* tetragonal Sr$_3$Au$_2$ (P4/mbm, no. 127): r2SCAN average Bader volume of Sr 25.6 Å³, average Bader volume of Au 42.2 Å³
* monoclinic (NH$_4$)$_2$Pd(C$_2$O$_4$)$_2$·2H$_2$O (P2$_1$/c, no. 14): r2SCAN+rVV10 average Bader volume of N 15.2 Å³, average Bader volume of H 2.4 Å³, average Bader volume of Pd 19.2 Å³, average Bader volume of C 4.7 Å³, average Bader volume of O 16.2 Å³
* orthorhombic HfZr$_2$ (Cmcm, no. 63): r2SCAN average Bader volume of Hf 25.2 Å³, average Bader volume of Zr 22.0 Å³
* hexagonal BaAg$_6$Al$_4$ (P$\bar{6}$m2, no. 187): r2SCAN average Bader volume of Ba 25.8 Å³, average Bader volume of Ag 22.8 Å³, average Bader volume of Al 13.6 Å³
* monoclinic FeSnCl$_4$ (P2$_1$/c, no. 14): r2SCAN+U+rVV10 average Bader volume of Fe 10.9 Å³, average Bader volume of Sn 23.7 Å³, average Bader volume of Cl 28.9 Å³
* Y4Si3 (I-43d): r2SCAN average Bader volume of Y 16.9 Å³, average Bader volume of Si 34.2 Å³
* C26H24CoF2N8O10 (P-1): r2SCAN+rVV10 average Bader volume of Co 9.3 Å³, average Bader volume of C 8.4 Å³, average Bader volume of O 16.8 Å³, average Bader volume of N 12.8 Å³, average Bader volume of H 4.6 Å³, average Bader volume of F 16.5 Å³
* MnCr3(PO4)6 (P1): r2SCAN+U average Bader volume of Mn 6.5 Å³, average Bader volume of Cr 6.4 Å³, average Bader volume of P 2.8 Å³, average Bader volume of O 14.9 Å³
* tetragonal Rb$_2$ZrIBr$_5$ (I4mm, no. 107): r2SCAN+rVV10 average Bader volume of Rb 29.9 Å³, average Bader volume of Zr 12.7 Å³, average Bader volume of I 46.1 Å³, average Bader volume of Br 38.9 Å³
* hexagonal Y$_2$Sn (P$\bar{6}$2m, no. 189): r2SCAN average Bader volume of Y 21.0 Å³, average Bader volume of Sn 46.1 Å³
* TiCu5In2 (P4/mmm): r2SCAN average Bader volume of Ti 10.9 Å³, average Bader volume of Cu 14.0 Å³, average Bader volume of In 17.5 Å³
* monoclinic Sc$_8$Co$_2$Ru (C2/m, no. 12): r2SCAN average Bader volume of Sc 14.4 Å³, average Bader volume of Co 32.6 Å³, average Bader volume of Ru 40.2 Å³